Computed values

MoSi2-type AlAu2 was studied in hybrid DFT (HSE06), where its density of states within about 0.2 eV of the Fermi level equals 0.204 states/eV per atom and its mean Fermi velocity equals 13.36 10⁵ m/s.
Measurements on Co2MnSn (Fm-3m) find an ordered moment of 0.75 μB (L2_1, for Co) and an ordered moment of 3.6 μB (L2_1, for Mn). Within optB86b-vdW, cubic Co2MnSn (space group Fm-3m) is found to have a spin moment of Co of 0.99 μB and a spin moment of Mn of 3.13 μB.
Na5BaCl7 (space group Cmcm) was studied in r2SCAN+rVV10, where its energy above hull equals 25 meV/atom, its cohesive energy equals 3.64 eV/atom and its density equals 2.70 g/cm³.
Within r2SCAN+rVV10, trigonal Mg2STe (space group P3m1) is found to have a bulk over shear modulus of 2.93, a longitudinal sound speed of 4.63 km/s, a transverse sound speed of 2.24 km/s, a mean sound speed of 2.52 km/s, a Debye temperature of 249 K and a minimum lattice thermal conductivity of 0.56 W/(m K).